- trigonal MnFe2I6Br2 [P-3]: r2SCAN+U+rVV10 total magnetic moment per atom 0.0 μ_B/atom
- orthorhombic La9B3C6Br5 [Pmmn]: r²SCAN shortest B–C distance 1.48 angstrom, shortest La–C distance 2.43 angstrom, shortest La–B distance 2.64 angstrom, shortest La–Br distance 3.13 angstrom
- NiCu [P-3m1]: r²SCAN Ni 3d projected DOS at the Fermi level (states/eV per Ni atom) 1.32, Cu 3d projected DOS at the Fermi level (states/eV per Cu atom) 0.15
- orthorhombic dicobalt silicide (Co2Si) [Pbcm]: r²SCAN electronic density of states at the Fermi level N(E_F) 0.43 per eV per atom